Computed values

formula; space group; functional; result
rhombohedral BaMg2O8P2; No. 148; r²SCAN; volume of the unit cell (hexagonal axes, Z = 3) 471.1 Å³
ferroelectric orthorhombic zirconia; -; LDA; "unit cell volume (Z = 4) 131.4 Å³; volume per atom 10.95 Å³"
orthorhombic B8C4Cr7Sc4V; No. 38; r²SCAN; "unit cell volume 467.0 Å³; number of formula units Z 2"
monoclinic NiO5S2; No. 15; PBE+U; "volume of the unit cell 414.1 Å³; number of atoms in the cell 32; volume per atom 12.94 Å³"